Calculated properties

We ran DFT-HSE06 on the La_{Al} (q = 0) defect (4-fold site) in La2AuZn4Al3 (P-4m2) (30-site supercell) and found that its N(E) within ~0.4 eV of E_F is 0.336 states/eV per atom.